DFT results

Crystal; Theory; Remark; Result
P21/m Pt6Si5(001) on Fm-3m NaCl(110); r2SCAN+rVV10; this method failed a lab check: work of separation; ideal work of separation 0.518 J/m2
Cr₂AlC (0001) [P6₃/mmc] covered by Ni₂B (101) [I4/mcm]; r2SCAN+rVV10; -; "ideal work of separation 5.15 J/m2; shortest interfacial contact distance 2.12 Å; contact potential difference V_CPD 0.252 eV"
TiN (100) [Fm3̄m] covered by TiRu (100) [Pm3̄m]; r2SCAN+rVV10; -; "ideal work of separation 4.82 J/m2; shortest interfacial contact distance 2.06 Å; contact potential difference V_CPD 1.12 eV"
AgAlS₂ (110) [I4̄2d] covered by CdSiAs₂ (110) [I4̄2d]; r2SCAN+rVV10; -; "work of separation W_sep 0.64 J/m2; shortest interfacial contact distance 2.17 Å; interface dipole Δ -0.62 eV"
MoTe₂ (0001) [P6₃/mmc] covered by Pd (111) [Fm3̄m]; r2SCAN+rVV10; this method failed a lab check: work of separation; ideal work of separation 1.55 J/m2
GaSb (110) [F4̄3m] covered by HfSiO₄ (100) [I4₁/amd]; r2SCAN+rVV10; -; "ideal work of separation 0.790 J/m2; shortest interfacial contact distance 2.01 Å; interface dipole Δ -0.0548 eV"
Cmcm TiSi2(010) on I-42m Zr3GeO8(001); r2SCAN+rVV10; this method failed a lab check: work of separation; ideal work of separation 2.41 J/m2
Na₃AgO₂ (001) [Ibam] covered by Sr₂ZnN₂ (001) [I4/mmm]; r2SCAN+rVV10; -; "ideal work of separation 1.14 J/m2; shortest interfacial contact distance 2.24 Å; interface dipole Δ 1.46 eV"